Compound & Space group & Case & Theory & Remark & Result \\
\hline
Mg$_4$FeSTe$_4$ & I-4 & - & AM05 & - & total magnetic moment per atom 0.40 μB per atom \\
La$_2$Si$_2$O$_7$ (001)/Fe (100) interface & - & - & r2SCAN+rVV10 & carriers leaked into the film; this method missed its lab check & normal component of the film's electronic dielectric tensor 3.27 \\
AuInSnS3 & Cmcm & holes & HSE06 with spin–orbit coupling & - & peak τ-scaled power factor σS²/τ at 600 K 15 ×10¹⁰ W/(m K² s); peak τ-scaled power factor σS²/τ at 900 K 25 ×10¹⁰ W/(m K² s) \\
quadruple perovskite LaCu$_3$Mn$_4$O$_{12}$ & - & - & r2SCAN+U & - & bare conduction-electron plasma energy E$_p$ 2.05 eV; absorptance averaged over the solar spectrum in the opaque limit 75 %; luminous transmittance T$_{lum}$ for a 10 nm thin film 70 %; mean imaginary dielectric constant ε₂ due to interband transitions at wavelengths of 800 to 2500 nm 2.5 \\
rhombohedral LaAlO$_3$ & - & nitrogen-strontium pair (N$_{O}$–Sr$_{La}$) & HSE06 hybrid DFT & N_O–Sr_La(+5) may not be converged & E$_b$ ((N$_{O}$-Sr$_{La}$)$^{5+}$ formed from N$_{O}^{4+}$ + Sr$_{La}^{+}$, positive if bound) 1.26 eV \\
Ba$_3$P$_6$O$_6$N$_8$ & P-3 & lanthanum incorporated on the barium sublattice (La$_{Ba}$), Wyckoff position 1a (0, 0, 0) & r2SCAN with HSE06 band edges & further charges may be stable & trap level E$_t$ − E$_v$ (+/-) 3.46 eV; trap depth E$_c$ − E$_t$ (+/-) 2.56 eV \\
intermetallic Ba$_3$Sr$_2$Ca & Cmmm & - & r2SCAN meta-GGA & - & Ba 5d partial density of states at the Fermi level per eV per Ba atom 1.13; Sr 4d partial density of states at the Fermi level per eV per Sr atom 0.67; Ca 3d partial density of states at the Fermi level per eV per Ca atom 0.56 \\
Nb$_{14}$SnSb (niobium tin antimonide) & Cmmm & - & r2SCAN meta-GGA & - & closest Nb–Nb contact distance 2.82 Å; Nb–Sb nearest-neighbor distance 2.87 Å; Nb–Sn nearest-neighbor distance 2.87 Å \\